At the DFT (LDA) level, BAs [P6$_3$/mmc] shows a unit cell volume of 69.92 Å³ and a number of atoms in the cell of 4.
At the DFT-r2SCAN level, CaNi$_2$Pt [R$\bar{3}$m] shows a unit cell volume (hexagonal axes) of 562.7 Å³ and a number of atoms in the cell of 36.
At the PET-OMat-S (machine-learned potential) level, Ni$_3$Sn [I4/mmm] shows a unit cell volume of 103.4 Å³, a number of atoms in the cell of 8 and a volume per atom of 12.92 Å³.
At the MS2 level, delafossite CuGaO2 [R-3m] shows a unit cell volume (hexagonal axes, 12 atoms) of 131.2 Å³ and a volume per atom of 10.93 Å³.
At the DFT-r2SCAN level, Pb$_3$Hg$_2$ZnS$_6$ [P3m1] shows a unit cell volume of 346.8 Å³ and a number of atoms in the cell of 12.
At the DFT-PBEsol level, ThCu$_4$Al$_8$ [I4/mmm] shows a unit cell volume of 398.7 Å³ and a number of formula units Z of 2.
At the PET-OMAD-S (machine-learned potential) level, Ta$_2$MoO$_8$ [Cmmm] shows a unit cell volume (22 atoms) of 302.3 Å³.
According to DFT (LDA), MgLaAg$_2$ [R$\bar{3}$m] has a unit cell volume (hexagonal axes, Z = 3) of 267.7 Å³.
According to DFT-r2SCAN, Be4Zn2Se5Te [P3m1] has a unit cell volume of 239.8 Å³, a number of formula units Z of 1 and a volume per atom of 19.98 Å³.
According to DFT-PBEsol, CdZn$_3$S$_4$ [Amm2] has a unit cell volume of 328.2 Å³ and a number of atoms in the cell of 16.
According to DFT-r2SCAN, K$_2$LiBS$_3$ [C2] has a unit cell volume (28 atoms) of 665.8 Å³ and a volume per atom of 23.78 Å³.
According to SevenNet-0 (machine-learned potential), MnVO$_4$ [Cmmm] has a unit cell volume of 127.9 Å³ and a number of atoms in the cell of 12.
At the revTPSS level, NiB [Cmcm] shows a unit cell volume (8 atoms) of 62.56 Å³ and a volume per atom of 7.820 Å³.
According to DFT-r2SCAN, Mg2NiH4 [I-42m] has a unit cell volume (14 atoms) of 138.0 Å³.
At the PET-OMat-S (machine-learned potential) level, MgFe2Pd9 [I4/mmm] shows a unit cell volume of 717.4 Å³, a number of formula units Z of 4 and a volume per atom of 14.95 Å³.
According to EAM (force field), Pd$_2$Au$_7$ [P$\bar{3}$1m] has a unit cell volume of 148.3 Å³ and a number of atoms in the cell of 9.
At the r2SCAN+rVV10 level, As$_4$O$_6$ [P6$_3$/mmc] shows a unit cell volume of 724.0 Å³, a number of formula units Z of 4 and a volume per atom of 18.10 Å³.
At the r2SCAN+D4 level, NbS2Cl2 [P-1] shows a unit cell volume (10 atoms) of 223.8 Å³.
According to SevenNet-0+D3(BJ) (machine-learned potential), ZrS2Br2 [C2/m] has a unit cell volume of 505.2 Å³, a number of formula units Z of 4 and a volume per atom of 25.26 Å³.
According to DFT (LDA), GaIn$_2$As$_2$Sb [P3m1] has a unit cell volume of 166.0 Å³ and a number of formula units Z of 1.
According to r2SCAN+rVV10, LaAgO3 [R-3c] has a unit cell volume (hexagonal axes, 30 atoms) of 399.6 Å³.
According to DFT-r2SCAN, Mg$_4$CdS$_5$ [I4/m] has a unit cell volume of 364.4 Å³, a number of atoms in the cell of 20 and a volume per atom of 18.22 Å³.
At the DFT-r2SCAN level, Sr$_2$ZrRuO$_6$ [Fm$\bar{3}$m] shows a unit cell volume (Z = 4) of 524.0 Å³ and a volume per atom of 13.10 Å³.
At the r2SCAN+rVV10 level, C$_3$H$_8$NNaO$_6$S [P2$_1$/c] shows a unit cell volume of 721.6 Å³ and a number of atoms in the cell of 80.